Simulation summary

Q: What does PET-OMAD-S+D3(BJ) (machine-learned potential) give for hydrogen (No. 205) (P = 4 GPa)?
A: The wavenumber of the lowest-lying optical phonon at the Brillouin zone centre (negative if imaginary) is -380.7 cm⁻¹.

Task: estimate the r2SCAN result for Ir1 Mg1 Rh6 (No. 225).
Answer: ratio of absorption cross-section to particle volume for a small sphere suspended in water at wavelengths of 400 to 700 nm 9.0 μm²/μm³ and ratio of absorption cross-section to particle volume for a small sphere suspended in water at wavelengths of 700 to 1350 nm 1.6 μm²/μm³

Task: estimate the r2SCAN+rVV10 result for Mn1 Po3 Th1 (No. 63).
Answer: D_calc 9.50 g/cc, energy above the lowest-energy combination of other phases -15 meV per atom and energy of cohesion 4.20 eV per atom

Q: What does HSE06 with spin–orbit coupling give for Ga2 P2 Sr1 (No. 166)?
A: The intrinsic electron or hole concentration at 300 K is 1.8e+14 per cm³, the intrinsic electron or hole concentration at 600 K is 1.2e+17 per cm³ and the intrinsic electron or hole concentration at 900 K is 1.4e+18 per cm³.

Task: estimate the r2SCAN result for Ga3 Tb1 (No. 194).
Answer: incompressibility 79 GPa

Task: estimate the r2SCAN result for calcite-type iron borate (remark: doubtful).
Answer: electron effective mass m* 3.70 m0

Task: estimate the r2SCAN result for Al4 Cu1 Pd2 (No. 123).
Answer: shear modulus of elasticity 52.8 GPa, E-modulus 141 GPa, Poisson ratio (ν) 0.33, D_calc 6.03 g/cc, bulk modulus (K) 138 GPa and elastic anisotropy (universal index) 1.3

Task: estimate the r2SCAN result for Ca3YZr2N6 (C2/m).
Answer: bare plasma frequency ωpl 2.42 eV, root mean square (RMS) electron velocity on the Fermi surface 2.47 ×10⁵ m/s, bulk resistivity × electron mean free path 23.0 ×10⁻¹⁶ Ω m², minimum plasma frequency 2.31 eV, maximum plasma frequency 2.51 eV and figure of merit ρλ along the optimal transport axis 21.7 ×10⁻¹⁶ Ω m²

Q: What does r2SCAN give for La1 Ni5 P2 (No. 71)?
A: The N(EF) is 0.71 per eV per atom.

Q: What does WC give for Ag1 Cu7 (No. 225)?
A: The calculated band gap is 0.00 eV.

Q: What does HSE06 give for Ti2Ag (I4/mmm) (-0.5% uniaxial strain along [001])?
A: The wavenumber of the lowest-lying optical phonon at the Brillouin zone centre (negative if imaginary) is 130.3 cm⁻¹.

Task: estimate the PBEsol result for Bi2 K1 Li2 Rb3 (No. 6).
Answer: volume 39.2 Å³ per atom

Q: What does r2SCAN give for Al1 Cu1 Ni1 Pd1 (No. 216)?
A: The real dielectric function ε1(633 nm) is -4.4 and the imaginary part of the dielectric function at 633 nm is 14.

Task: estimate the r2SCAN+U result for Ba1 F8 Sr2 V1 (No. 10).
Answer: Sr quadrupolar coupling constant CQ (absolute value) 29.6 MHz, highest NQR transition frequency for Sr 4.89 MHz, V-site Vzz -2.55 ×10²¹ V/m², EFG asymmetry parameter η at the V site 0.05, V quadrupolar coupling constant CQ (absolute value) 3.21 MHz and highest NQR transition frequency for V 0.687 MHz

Task: estimate the PBEsol result for Y2InN (R-3m).
Answer: room-temperature resistivity 34.4 μΩ cm

Q: What does r2SCAN give for Ag1 Ca2 Se4 Y1 (No. 10)?
A: The r²SCAN bandgap excluding SOC is 1.08 eV.